First-principles data

r²SCAN+rVV10 shifted to the HSE06 gap gives Pr2Br5 in P21/m an a-axis refractive index at 589 nm of 1.98, a n(589 nm, E ⊥ ab) of 2.27 and a refractive index along the b axis at 589 nm of 2.93.
HSE06 predicts that KSrMnCl5 in C2/c has a computed direct gap Eg^dir of 5.60 eV.
r²SCAN+rVV10 gives BaSr2PbI8 in P2/m an average Ba Bader charge of 1.52 e, an average Sr Bader charge of 1.56 e, an average Pb Bader charge of 1.06 e and an average I Bader charge of -0.71 e.
r²SCAN+rVV10 gives La4GeSbSe2 in P2/m a modulus of rigidity of 37.2 GPa, an elastic modulus of 93.7 GPa, a ν of 0.26, a D_calc of 6.15 g/cm³, a bulk modulus under hydrostatic loading of 64.5 GPa and a universal anisotropic index of 1.3.
r2SCAN gives the (110) facet of Ca3BeO in Pm-3m a vacuum work function of 2.59 eV.
In the lab, NaF (Fm-3m) shows a band gap of 11.5 eV (approximate). HSE06 gives NaF in Pm-3m a computed direct gap Eg^dir of 8.68 eV.
r2SCAN predicts that Sc8CuTe3 in Pm has a shortest Sc–Cu distance of 2.73 Å and a shortest Sc–Te distance of 2.85 Å.
r²SCAN with HSE06 band edges gives PdSn3/GaN(0001) (remark: this method failed its lab check) an n-SBH of 0.95 eV and a p-SBH of 2.21 eV.
r2SCAN predicts that FeIr3 in P4/mmm has a plasma frequency ωp of 5.46 eV, an rms Fermi velocity ⟨v_F²⟩^(1/2) of 4.54 ×10⁵ m/s, an interconnect figure of merit ρλ of 8.24 ×10⁻¹⁶ Ω m², a smallest principal plasma frequency of 4.53 eV, a maximum plasma frequency of 5.86 eV and a resistivity–mean free path product along the best axis of 7.33 ×10⁻¹⁶ Ω m².
r²SCAN+U predicts that Sr3CoNbO7 in Cm has an average Sr Bader charge of 1.61 e, an average Co Bader charge of 1.67 e, an average Nb Bader charge of 2.86 e and an average O Bader charge of -1.34 e.
HSE06 predicts that the (101) surface of Sc5PtAu4 in P4/mmm (9.9 Å film) (remark: doubtful: it includes the strain energy of another functional's geometry) has a surface energy γ of 1.52 J/m2.
PBEsol gives Zn3Hg2S4Te in Imm2 (+0.8% biaxial strain in the (001) plane) a D(E) averaged from about 0.2 eV below to about 0.2 eV above EF of 0.038 states/eV per atom, a strain energy Es of 0.520 meV per atom and an average in-plane stress (tensile positive) of 0.505 GPa.
r²SCAN and r²SCAN+rVV10 predicts that MgHgTe2 in P-4m2 has a max. polar LO freq. of 277 1/cm.
r²SCAN+U predicts that BiFeO4 in I41md has a V/N of 12.1 Å³/atom.
MACE-MPA-0 (machine-learned potential) predicts that Ta2MoFe in P4/mmm has an E_form of -0.17 eV atom⁻¹.
r2SCAN predicts that Ba2BiAlS5 in Pnma has a magnetic moment of 0.00 Bohr magnetons per atom.
r²SCAN+rVV10 with HSE06 band edges gives C2/m BiSe2(10-1) on I4/m Ga2Te5(100) a valence band offset (BiSe2 relative to Ga2Te5) of 0.149 eV and a conduction band offset (BiSe2 relative to Ga2Te5) of -0.402 eV.
r2SCAN predicts that Rb2PdTe3O12 in R-3m has a tellurium 5p occupation number per atom of 1.3, a mean energy of the filled tellurium 5p states measured from the valence band edge of -6.22 eV, an oxygen 2p occupation number per atom of 5.0 and a mean energy of the filled oxygen 2p states measured from the valence band edge of -2.93 eV.
r²SCAN+rVV10 with HSE06 band edges predicts that a Mg-on-Cu substitution in La3CuGeSe7 in P63 (in the growth that favours it most) (remark: further charges may be stable) has a defect formation energy of the +1 charge state for EF at the valence band edge of -0.60 eV and a defect formation energy of the 0 charge state for EF at the valence band edge of 1.51 eV.
r2SCAN predicts that Cs2LiNd(BO3)2 in Pbcm has a modulus of rigidity of 27.9 GPa, an elastic modulus of 72.1 GPa, a ν of 0.29, a D_calc of 4.77 g/cm³, a bulk modulus under hydrostatic loading of 57.7 GPa and a universal anisotropic index of 0.21.
r2SCAN predicts that Pd8SbSe2 in C2/m has a D(EF) with spin-orbit interaction of 0.45 per eV per atom.
HSE06+D3(BJ) predicts that MoReS2Te2 in Cm (+1.2% shear strain between [001] and [010]) has a D(E) averaged from about 0.4 eV below to about 0.4 eV above EF of 0.160 states/eV per atom.
r²SCAN+rVV10 gives FeCo(110) on KH(110) (remark: this method failed a lab check: work of separation) a work per unit area to separate the interface into two free surfaces of 1.26 J/m2.
r2SCAN predicts that CmClF2 in Cmcm has a V/N of 17.2 Å³/atom.